First-principles data

Formula, Symmetry, System, Method, Remark, Result, lab value
InAsSe, Pnma, -, r2SCAN+rVV10, -, electric field gradient (EFG) V_zz at indium nuclei -15.3 ×10²¹ V/m²; asymmetry parameter of the electric field gradient at In 0.67; magnitude of the In quadrupole coupling constant 286 MHz; highest-frequency In NQR line 45.8 MHz; electric field gradient (EFG) V_zz at arsenic nuclei -11.6 ×10²¹ V/m²; asymmetry parameter of the electric field gradient at As 0.87, -
Li2CaGeO4, I-42m, N(O), r2SCAN with HSE06 band edges, -, no-phonon line energy for electron trapping by the defect in charge state 0 3.35 eV; Franck-Condon shift d_FC for capture of an electron by a center of charge 0 1.08 eV; mean energy of the phonons coupled to electron capture by a center of charge 0 65 meV; lower bound on the electron–phonon coupling strength (Huang–Rhys S) for electron capture at defect charge 0 16.8; classical barrier for electron capture by multiphonon emission at a center of charge 0 1.18 eV; luminescence peak if a centre of charge 0 captures an electron radiatively 2.26 eV, -
Sc2SbS, R3m, 121Sb Mössbauer spectrum, r2SCAN meta-GGA, -, "δ_IS (Sb, rel. to InSb) 1.13 mm/s; e²qQ for Sb 1.74 mm/s; electric field gradient (EFG) V_zz at antimony nuclei -3.97 ×10²¹ V/m²; asymmetry parameter of the electric field gradient at Sb 0.00", -
Y5Zn4In, P4/mmm, -, r2SCAN meta-GGA, -, density of electronic states at ε_F 0.84 per eV per atom, -
Rb2Ag2ThO4, C2/m, -, SevenNet-l3i5 (machine-learned potential), -, lowest zone-center optical phonon frequency (negative if imaginary) 50.28 cm-1, -
Sc3Sb2, Pnma, 121Sb Mössbauer spectrum, r2SCAN meta-GGA, -, average isomer shift relative to InSb 1.67 mm/s, -
Ir2Si(001) covered by hexagonal La(0001), -, -, r2SCAN+rVV10, -, interfacial work of separation 3.91 J/m^2; shortest interatomic distance across the interface 2.69 Å; work function of the film minus that of the substrate -1.69 eV, -
Cu2CoBr5, Cm, -, r2SCAN+U+rVV10, -, J_s 0.10 T; degree of spin polarisation at the Fermi energy 100 %, -
Sr3As4, Fdd2, "Te(As), site 16b at 0.09 0.33 0.48", r2SCAN+rVV10 with HSE06 band edges, -, number of unpaired electrons in the +1 charge state 0.00; number of unpaired electrons in the 0 charge state 1; number of unpaired electrons in the -1 charge state 0.00, -
Ga(100) deposited on MgTe(10-10), -, -, r2SCAN+rVV10 with HSE06 band edges, this method failed a lab check: a barrier's change between two metals on one substrate, Schottky barrier height for electrons 1.49 eV; Schottky barrier height for holes 1.63 eV, -
Cs3Pr2PmS6, C2/m, -, r2SCAN+rVV10, -, VB1–VB2 splitting 0.00 eV, -
Ni3Ag3O4, R-3m, -, PET-OMat-S (machine-learned potential), -, lowest zone-center optical phonon frequency (negative if imaginary) 13.10 cm-1, -
Y3Sc2Sn3, P63/mcm, -, r2SCAN meta-GGA, -, Y-4d N(E_F) per eV per Y atom 0.56; Sc-3d N(E_F) per eV per Sc atom 0.91; Sn-5s N(E_F) per eV per Sn atom 0.006; Sn-5p N(E_F) per eV per Sn atom 0.062, -
BaNdAgTe2Se, Cmcm, -, r2SCAN+rVV10, -, centre of gravity of the occupied Te 5s states with respect to the top of the valence band -10.43 eV; tellurium 5p occupation number per atom 4.9; centre of gravity of the occupied Te 5p states with respect to the top of the valence band -1.90 eV; selenium 4p occupation number per atom 5.0; centre of gravity of the occupied Se 4p states with respect to the top of the valence band -2.68 eV, -
LuAlCl6, C2, -, HSE06+BSE, doubtful, ground-state direct-exciton binding energy 1.467 eV; E_X (lowest bright state) 4.896 eV; n at 589 nm including e–h interaction 1.894, -
LiIO3, P63, at 10 GPa, r2SCAN meta-GGA, -, lattice parameter a 5.272 Å; lattice parameter c 4.593 Å; crystal density 5.462 g/cm3; avg. NN distance r_NN 1.850 Å; smallest first-neighbour distance of oxygen 1.817 Å; longest O bond length in the first coordination shell 2.001 Å, "LiIO3 (P63) at ambient pressure: a = 5.481 Å; LiIO3 (α, hexagonal, P63) at ambient pressure: density = 4.5 g/cm³ (293 K)"
melt-quenched amorphous Al2O3, -, "O(i), mean over sites", r2SCAN meta-GGA, the same calculation in HSE06 failed its lab check; a learned potential made the glass, transition level ε(0/+1) measured from the VBM -0.09 eV; transition level ε(-1/0) measured from the VBM 1.11 eV; transition level ε(-2/-1) measured from the VBM 1.00 eV; transition level ε(-2/0) measured from the VBM 1.06 eV, -
ZrTa2Se4Te2, P3m1, -, HSE06 hybrid DFT, doubtful: it includes the strain energy of another functional's geometry, formation energy -0.9 eV/atom, -
Mg2CrNb2O8, C2/c, -, HSE06 hybrid DFT, -, computed bandgap 1.8 eV, -
alpha-Li3AlF6, -, -, r2SCAN meta-GGA, -, computed bandgap 9.3 eV, -
CaNiGa6, P4/mmm, -, r2SCAN meta-GGA, -, elastic stiffness C11 138 GPa; elastic stiffness C12 33.8 GPa; elastic stiffness C13 60.1 GPa; elastic stiffness C33 133 GPa; elastic stiffness C44 35.8 GPa; elastic stiffness C66 32.8 GPa, -
CsCuNpTe3, Cmcm, -, r2SCAN+rVV10, -, shortest Cu–Te distance 2.61 Å; shortest Np–Te distance 3.01 Å; shortest Cs–Te distance 3.78 Å, -
BaMg5Si3, Cmcm, at 300 K, r2SCAN meta-GGA, -, percentage ratio of third-order to harmonic forces under classical thermal sampling 20; percentage of the inverse lifetime of heat-carrying phonons due to four-phonon collisions 10; 100 × κ_C/(κ_P + κ_C) 21, -
Ag2Nb4O11, Cc, -, r2SCAN meta-GGA, -, formation energy -2.4 eV/atom, -
Eu3Si2As4, P21/c, -, r2SCAN+rVV10, -, density of electronic states at ε_F 0.35 per eV per atom, -
SnICl, Pnma, -, rev-vdW-DF2, -, crystal density 4.97 g/cm3; decomposition energy (negative if stable) -7 meV per atom, -
Ca6PdO8, Fm-3m, -, r2SCAN shifted to the HSE06 gap, -, long-wavelength index of refraction 1.96; high-frequency dielectric constant 3.85; refractive index n (λ = 589 nm) 2.03; constringence 20; direct absorption onset at α = 1 μm⁻¹ 3.78 eV; computed absorption threshold measured from the band-gap energy 0.51 eV, -
orthorhombic perovskite CaZrS3, -, -, r2SCAN+rVV10, -, crystal density 3.43 g/cm3; decomposition energy (negative if stable) 19 meV per atom; cohesive energy (E_coh) 5.54 eV/atom, -
LaNiRhGe2, P4/nmm, -, r2SCAN meta-GGA, -, mean Bader atomic volume of lanthanum 20.4 Å³; mean Bader atomic volume of nickel 14.8 Å³; mean Bader atomic volume of rhodium 18.9 Å³; mean Bader atomic volume of germanium 17.1 Å³, -
K3AsP2, C2/c, +0.8% uniaxial strain along [100], DD-r2SCANH, -, computed bandgap 1.5 eV, -
Ag5(PO4)Se, P4/nmm, H(i), r2SCAN with HSE06 band edges, -, transition level ε(0/+1) measured from the VBM 1.33 eV; transition level ε(0/+1) measured down from the CBM 0.02 eV, -
NiIn2, I4/mcm, -, PET-OMat-S (machine-learned potential), -, formation energy -0.1 eV/atom, -